Task: estimate the DFT-PBE result for PtRu₂ (P3̄m1).
Answer: unit cell volume (Z = 1) 43.39 Å³ and volume per atom 14.46 Å³

Task: estimate the DFT (r2SCAN) result for BaO (P4/nmm).
Answer: unit cell volume 82.00 Å³ and number of atoms in the cell 4